First-principles data

DFT (PBEsol) predicts that Ru5Al2 in R-3m, #166 (remark: another spin order may be lower) has a magnetic moment of 1.66 μB/formula unit.

r²SCAN+rVV10 gives Ba5As2 in C2/c, #15 a total magnetization per formula unit of 1.98 Bohr magnetons.